DFT results

Q: What does DFT-r2SCAN give for ErSb on InAlP2(110)?
A: The interfacial energy is 0.36 J m-2.

Task: estimate the DFT-r2SCAN result for ScNi2Ga on β-Ga2O3(001).
Answer: interfacial energy -0.41 J m-2

Q: What does DFT-r2SCAN give for a NbCr2 contact on β-Ga2O3(-201)?
A: The interfacial energy is -0.76 J m-2.

Q: What does DFT-r2SCAN give for an YSi contact on Si(111), with Sn segregation?
A: The interfacial energy is 0.83 J m-2.

Task: estimate the DFT-r2SCAN result for a TiGe2 contact on In2AsP(001).
Answer: interfacial energy 0.92 J m-2

Task: estimate the DFT-r2SCAN result for a Hf2Cu contact on AlP(001).
Answer: interfacial energy 0.42 J m-2

Task: estimate the DFT-r2SCAN result for a Ti2Ga3 contact on ZnO(000-1).
Answer: interfacial energy -1.55 J m-2

Q: What does DFT-r2SCAN give for a NiSi contact on Ga2AsSb(001)?
A: The interfacial energy is 1.11 J m-2.